Computed values

r2SCAN run on cubic Fe4CaP12 in Im-3 finished: slope of ln(magnetic moment) vs. ln(volume) = 4.03, modulus of hydrostatic compression = 152 GPa
r2SCAN run on cubic ZnCu2Mn in Fm-3m finished: compression modulus = 124 GPa
r2SCAN run on tetragonal U2CuLiO2Se2 in P-4m2 finished: asymmetry parameter η of the Se EFG tensor = 0.84
r2SCAN run on tetragonal NaKO in P4/nmm, at a temperature of 300 K finished: phonon frequency at which cumulative κ_lat reaches 50% of the total = 104 cm-1, phonon frequency at which cumulative κ_lat reaches 90% of the total = 279 cm-1
HSE06 run on tetragonal Al4Co3Ru in P4/mmm (remark: doubtful: it includes the strain energy of another functional's geometry) finished: formation energy per atom = -0.6 eV/atom
r2SCAN run on Zr3GaO in Cmcm finished: calculated density = 7.04 g/cm³, decomposition energy (negative if stable) = -2 meV per atom, cohesive energy = 6.05 eV/atom, total density of states (TDOS) at E_F = 0.47 per eV per atom
r2SCAN run on hexagonal ZnMo4GeC2 in P-6m2 finished: electron-phonon resistivity at 300 K = 38 μΩ-cm
r2SCAN run on orthorhombic Pd3CaBa2O6 in Fmmm finished: electronic dielectric constant = 5.24, index of refraction = 2.29, optical anisotropy Δn = 0.253, below-gap reflectance = 0.154, electronic polarisability = 26.4 Å³ per formula unit, largest ω_LO among the polar modes = 591 cm-1
r2SCAN run on monoclinic RhMg3La in P21/m finished: d_NN(La–Rh) = 2.69 Å, d_NN(Mg–Rh) = 2.74 Å
AM05 run on Ta7Ir in I4/mmm finished: density of states N(E) averaged over approximately E_F ± 0.2 eV = 0.699 states/eV per atom
r²SCAN+U run on monoclinic VLa2CaO6 in P21/c finished: compression modulus = 145 GPa
HSE06+BSE run on HfPtO4 in C2/m finished: energy of the lowest optically active exciton = 3.177 eV